[r2SCAN+rVV10] GaSF in P3m1: density of states effective mass for electrons = 0.33 m0, effective DOS Nc (T = 300 K) = 4.8e+18 cm⁻³, ΔE to next CB = 2.55 eV, hole mass = 2.0 m0, hole density-of-states effective mass = 3.2 m0, NV (300 K) = 1.5e+20 cm⁻³
[r²SCAN] Na₂Mg₂FeH₈ in Pbam: density of states effective mass for electrons = 2.4 m0, effective DOS Nc (T = 300 K) = 9.3e+19 cm⁻³, ΔE to next CB = 0.00 eV, hole mass = 13 m0, hole density-of-states effective mass = 11 m0, NV (300 K) = 9.5e+20 cm⁻³
[r²SCAN] anti-B-sesquioxide-type Mg₃N₂: density of states effective mass for electrons = 0.21 m0, effective DOS Nc (T = 300 K) = 2.4e+18 cm⁻³, ΔE to next CB = 1.58 eV, hole mass = 1.3 m0, hole density-of-states effective mass = 4.3 m0, NV (300 K) = 2.2e+20 cm⁻³
[r2SCAN+rVV10] C₁₅H₁₄N₃O₂Pd in P1̄: density of states effective mass for electrons = 7.7 m0, effective DOS Nc (T = 300 K) = 5.4e+20 cm⁻³, ΔE to next CB = 0.10 eV, hole mass = 11 m0, hole density-of-states effective mass = 7.9 m0, NV (300 K) = 5.6e+20 cm⁻³
[r2SCAN+rVV10] TlCrSnS₄ in Pm: density of states effective mass for electrons = 0.69 m0, effective DOS Nc (T = 300 K) = 1.4e+19 cm⁻³, E(next same-spin CB) − E(lowest CB) = 0.91 eV, hole mass = 1.1 m0, hole density-of-states effective mass = 1.8 m0, NV (300 K) = 6.2e+19 cm⁻³
[r2SCAN+U] AgUF₆ in P4₂/mcm: density of states effective mass for electrons = 21 m0, effective DOS Nc (T = 300 K) = 2.5e+21 cm⁻³, E(next same-spin CB) − E(lowest CB) = 0.00 eV, hole mass = 7.7 m0, hole density-of-states effective mass = 5.6 m0, NV (300 K) = 3.3e+20 cm⁻³
[r²SCAN] K₂AmTe₃O₁₂ in R3̄m: density of states effective mass for electrons = 5.9 m0, effective DOS Nc (T = 300 K) = 3.6e+20 cm⁻³, E(next same-spin CB) − E(lowest CB) = 0.01 eV, hole mass = 11 m0, hole density-of-states effective mass = 7.4 m0, NV (300 K) = 5e+20 cm⁻³
[r2SCAN+U] Bi2FeInO6 in R3: density of states effective mass for electrons = 12 m0, effective DOS Nc (T = 300 K) = 1e+21 cm⁻³, E(next same-spin CB) − E(lowest CB) = 0.02 eV, hole mass = 3.5 m0, hole density-of-states effective mass = 8.9 m0, NV (300 K) = 6.7e+20 cm⁻³
[r2SCAN+U] LaVF₆ in Fm3̄m: density of states effective mass for electrons = 3.7 m0, effective DOS Nc (T = 300 K) = 1.8e+20 cm⁻³, E(next same-spin CB) − E(lowest CB) = 2.04 eV, opposite-spin CB edge relative to the overall CB minimum = 1.20 eV, hole mass = 20 m0, hole density-of-states effective mass = 17 m0
[r2SCAN+rVV10] Eu₂SeBr₂ in P3̄m1: density of states effective mass for electrons = 0.75 m0, effective DOS Nc (T = 300 K) = 1.6e+19 cm⁻³, E(next same-spin CB) − E(lowest CB) = 1.89 eV, opposite-spin CB edge relative to the overall CB minimum = 0.50 eV, hole mass = 7.6 m0, hole density-of-states effective mass = 7.7 m0
[r2SCAN+rVV10] Fr₂PtPo₂ in Immm: density of states effective mass for electrons = 1.4 m0, effective DOS Nc (T = 300 K) = 4.1e+19 cm⁻³, ΔE to next CB = 1.85 eV, hole mass = 0.77 m0, hole density-of-states effective mass = 0.84 m0, NV (300 K) = 1.9e+19 cm⁻³
[r²SCAN] Li₂PtF₆ in P4₂/mnm: density of states effective mass for electrons = 13 m0, effective DOS Nc (T = 300 K) = 1.2e+21 cm⁻³, ΔE to next CB = 0.00 eV, hole mass = 10 m0, hole density-of-states effective mass = 17 m0, NV (300 K) = 1.7e+21 cm⁻³
[r2SCAN+rVV10] Na₂CaPuSe₄ in P2/m: density of states effective mass for electrons = 14 m0, effective DOS Nc (T = 300 K) = 1.4e+21 cm⁻³, E(next same-spin CB) − E(lowest CB) = 0.02 eV, hole mass = 3.2 m0, hole density-of-states effective mass = 3.4 m0, NV (300 K) = 1.6e+20 cm⁻³
[r²SCAN] Ag2Ga2TeS3 in C2: density of states effective mass for electrons = 0.16 m0, effective DOS Nc (T = 300 K) = 1.6e+18 cm⁻³, ΔE to next CB = 1.46 eV, hole mass = 0.76 m0, hole density-of-states effective mass = 0.93 m0, NV (300 K) = 2.3e+19 cm⁻³
[r2SCAN+rVV10] Ba₃Sr₃As₂P₄ in P6̄2m: density of states effective mass for electrons = 0.42 m0, effective DOS Nc (T = 300 K) = 6.8e+18 cm⁻³, ΔE to next CB = 0.46 eV, hole mass = 0.92 m0, hole density-of-states effective mass = 1.5 m0, NV (300 K) = 4.6e+19 cm⁻³
[r²SCAN] YCrSe₃ in Pnma: density of states effective mass for electrons = 1.7 m0, effective DOS Nc (T = 300 K) = 5.3e+19 cm⁻³, E(next same-spin CB) − E(lowest CB) = 0.22 eV, hole mass = 0.50 m0, hole density-of-states effective mass = 0.63 m0, NV (300 K) = 1.3e+19 cm⁻³
[r²SCAN] NaCa₂InF₈ in Pmmm: density of states effective mass for electrons = 0.76 m0, effective DOS Nc (T = 300 K) = 1.7e+19 cm⁻³, ΔE to next CB = 3.42 eV, hole mass = 2.9 m0, hole density-of-states effective mass = 14 m0, NV (300 K) = 1.3e+21 cm⁻³
[r2SCAN+U] alluaudite-type AgMn₃(H₂AsO₄)(AsO₄)₂: density of states effective mass for electrons = 0.41 m0, effective DOS Nc (T = 300 K) = 6.5e+18 cm⁻³, E(next same-spin CB) − E(lowest CB) = 1.93 eV, hole mass = 4.5 m0, hole density-of-states effective mass = 5.6 m0, NV (300 K) = 3.3e+20 cm⁻³
[r2SCAN+rVV10] CsSrSmCl₆ in P3̄1c: density of states effective mass for electrons = 16 m0, effective DOS Nc (T = 300 K) = 1.6e+21 cm⁻³, ΔE to next CB = 0.00 eV, hole mass = 11 m0, hole density-of-states effective mass = 15 m0, NV (300 K) = 1.4e+21 cm⁻³
[r2SCAN+rVV10] Cs₂LaPrS₄ in P2/m: density of states effective mass for electrons = 1.0 m0, effective DOS Nc (T = 300 K) = 2.6e+19 cm⁻³, ΔE to next CB = 0.02 eV, hole mass = 1.4 m0, hole density-of-states effective mass = 2.9 m0, NV (300 K) = 1.2e+20 cm⁻³
[r2SCAN+U] PbFe2(SeO3)4 in P1: density of states effective mass for electrons = 16 m0, effective DOS Nc (T = 300 K) = 1.6e+21 cm⁻³, E(next same-spin CB) − E(lowest CB) = 0.03 eV, hole mass = 3.0 m0, hole density-of-states effective mass = 3.1 m0, NV (300 K) = 1.3e+20 cm⁻³
[r2SCAN+U] LiV(HPO₄)(PO₄) in P2₁: density of states effective mass for electrons = 2.4 m0, effective DOS Nc (T = 300 K) = 9.2e+19 cm⁻³, E(next same-spin CB) − E(lowest CB) = 0.16 eV, opposite-spin CB edge relative to the overall CB minimum = 0.84 eV, hole mass = 8.2 m0, hole density-of-states effective mass = 5.5 m0
[r²SCAN] BiGeSbO₆ in P3̄1c: density of states effective mass for electrons = 0.45 m0, effective DOS Nc (T = 300 K) = 7.6e+18 cm⁻³, ΔE to next CB = 0.94 eV, hole mass = 0.66 m0, hole density-of-states effective mass = 1.0 m0, NV (300 K) = 2.6e+19 cm⁻³
[r²SCAN] K₂Sn(BO₃)₂ in R3̄m: density of states effective mass for electrons = 0.48 m0, effective DOS Nc (T = 300 K) = 8.3e+18 cm⁻³, ΔE to next CB = 2.28 eV, hole mass = 1.6 m0, hole density-of-states effective mass = 2.7 m0, NV (300 K) = 1.1e+20 cm⁻³